First-principles data

huanghoite-(Ce) (BaCe(CO₃)₂F) by r2SCAN+U => shear modulus 36.6 GPa, Young's modulus 94.8 GPa, Poisson ratio 0.30, density 4.87 g/cm³, hydrostatic bulk modulus 75.1 GPa, universal anisotropy index 0.87 [lab value: density = 4.51 g/cm³ (huanghoite, natural mineral, mixed rare earths)]
Fm-3m Au(111) on R-3m CuGaO2(11-20), fit 3 by r2SCAN+rVV10 with HSE06 band edges (remark: this method failed a lab check: a barrier's change between two metals on one substrate) => electron barrier 1.51 eV, hole barrier 0.931 eV
NaBa3MoO6 (C2/c) by r2SCAN+U => effective density of valence states at 300 K 5e+20 per cm³, distance to the next valence band of its spin 0.00 eV, distance to the valence top of the other spin 1.58 eV
La₃Ge₂Cl(101̄) (C2/m) by DFT (r2SCAN) => work function 3.22 eV
ScTi2Ni2 (P4/mbm) by DFT (r2SCAN) => Curie temperature 36 K, mean field temperature 66 K, Curie Weiss temperature 66 K, magnon bandwidth 129 meV
HoCu₄Al₈ (I4/mmm) by DFT (r2SCAN) => states at the Fermi level 0.25 per eV per atom
Fe2AuAl (I4/mmm) by DFT (r2SCAN) => magnetisation 1.14 T, spin polarisation at Fermi level -12 %
AgAlP₂Se₆(001) (C2) by the study of adsorption in HSE06+D4 (starting from r2SCAN+rVV10's structures) => adsorption energy of CO by HSE06+D4 -0.12 eV
Ag₂SnSe₃ (Imm2) by r2SCAN with spin–orbit coupling (remark: The undoped crystal's own electrons and holes change the coefficient by 10 μV/K or more up to 10²⁰ per cm³ at 300 K, up to 10²⁰ at 600 K and up to 10²⁰ at 900 K, and the second set's often at heavier doping and lower temperature too. Those values, of which some even have their sign reversed, hang on the overlap, and on giving electrons and holes the same relaxation time. r2SCAN can close a real gap) => undoped conductivity over relaxation time (300 K) 2.8 ×10¹⁸ per Ω m s, undoped conductivity over relaxation time (600 K) 5.6 ×10¹⁸ per Ω m s, undoped conductivity over relaxation time (900 K) 9.4 ×10¹⁸ per Ω m s
CaMg2P2 (P-3m1) by AFQMC on cohesion (with the RPA's size correction) => cohesive energy by AFQMC 3.52 eV per atom, share of the cohesive energy that comes from correlation 37 %
CaCoSi₄O₁₀ (Ccce) by r2SCAN+U => mean Bader charge (Ca) 1.66 e, mean Bader charge (Co) 1.42 e, mean Bader charge (Si) 3.35 e, mean Bader charge (O) -1.65 e
Li₃YSc₂S₃Te₃ (P31m), +1.6% biaxial strain in the (10-10) plane by DFT (r2SCAN) => volume 25.4 Å³ per atom
hexagonal CaTa₄O₁₁(112̄0) on a monoclinic V₂Se₉(110) substrate by r2SCAN+rVV10 with HSE06 band edges => valence offset (film less substrate) -1.91 eV, conduction offset (film less substrate) 1.51 eV
C6H10N2S2 (C2/c) by r2SCAN+rVV10 => quadrupole coupling size (S) 34.8 MHz, highest NQR line (S) 19.4 MHz
La₂N (P3̄m1) by hybrid DFT (HSE06) => calculated band gap 0.00 eV
glassy silicon-oxygen (33.3 at.% Si and 66.7 at.% O), Znᵢ defect by hybrid DFT (HSE06) (remark: this method missed its lab check; a learned potential made the glass; HSE06 spreads holes too much in silica) => standard deviation over sites of the vertical level above valence band (charge +2 to +1) 0.46 eV, standard deviation over sites of the vertical level above valence band (charge +1 to +2) 0.31 eV, standard deviation over sites of the vertical level above valence band (charge +1 to 0) 0.20 eV, standard deviation over sites of the vertical level above valence band (charge 0 to +1) 0.36 eV
ScMgAu₂Al₂ (P3̄m1) by DFT (r2SCAN) => nearest neighbours (Au–Al) 2.57 Å, nearest neighbours (Mg–Al) 2.99 Å, nearest neighbours (Sc–Au) 2.99 Å
Zr₄FePt (I422) by DFT (r2SCAN) => net magnetic moment 0.37 μB per atom
monolayer GeSe on NiSi2(111) by r2SCAN+rVV10 (remark: the sheet didn't stay whole) => unrelaxed work of separation 1.190 J/m², spacing 2.605 Å, work function of the contact 4.675 eV, change of vacuum level on adding the sheet 0.009 eV
CrGa (Pm3̄m), +0.8% uniaxial strain along [111] by MACE-MPA-0 (machine-learned potential) => energy relative to the unstrained cell 0.514 meV/atom, uniaxial stress, positive in tension 1.400 GPa
P63/mmc Nb2AlC(0001) on Fdd2 Sr3P4(100) by r2SCAN+rVV10 (remark: this method failed a lab check: work of separation) => work of separation 2.69 J/m²
Li3MnCl6 (P21/c) by r2SCAN+U => mean electron effective mass 20.00 electron masses
Sr₃NiO₄ (C2/m) by r2SCAN+U => formation energy -2.55 eV per atom
Mg₃WN₄ (C2/m) by hybrid DFT (HSE06) => calculated band gap 2.99 eV
V₃Mo₄ (I4/mmm), +0.75% biaxial strain in the (110) plane by DFT (r2SCAN) => density of states within about 0.2 eV of the Fermi level 0.602 states/eV per atom, energy relative to the unstrained cell 1.669 meV/atom, mean in-plane stress, positive in tension 2.447 GPa
LaSe on diamond(110) by DFT (r2SCAN) => interface energy 4.70 J/m²
CrSeS (P6₃mc), at 300 K by r2SCAN+rVV10 => median free path (heat carriers) 110 nm, median speed (heat carriers) 2.9 km/s, median lifetime (heat carriers) 27 ps
silver hexacyanocobaltate(III) (Ag₃Co(CN)₆) (P3̄1m) by hybrid DFT (HSE06) => electronic permittivity 3.01, refractive index 1.73, birefringence 0.118, reflectance below the gap 0.072, electronic polarisability 27.2 Å³ per formula unit
germanium ditelluride (GeTe₂) (I4̄2d) by r2SCAN+rVV10 => shear modulus 10 GPa, Young's modulus 24 GPa
Ba₃Ti₃O₆(BO₃)₂ (P6̄2m), electrons by HSE06 with spin–orbit coupling => highest power factor over relaxation time (300 K) 7.0 ×10¹⁰ W/(m K² s), highest power factor over relaxation time (600 K) 15 ×10¹⁰ W/(m K² s), highest power factor over relaxation time (900 K) 20 ×10¹⁰ W/(m K² s)
MgPd2Ga (Cmcm) by DFT (r2SCAN) => interband ε2 (3 eV) 6.5, interband ε2 (5 eV) 6.7
Sc4GeSiN (Cmcm) by DFT (r2SCAN) => states at the Fermi level per eV per atom of its element (Sc 3d) 1.07, states at the Fermi level per eV per atom of its element (Ge 4s) 0.008, states at the Fermi level per eV per atom of its element (Ge 4p) 0.12, states at the Fermi level per eV per atom of its element (Si 3p) 0.13, states at the Fermi level per eV per atom of its element (N 2p) 0.053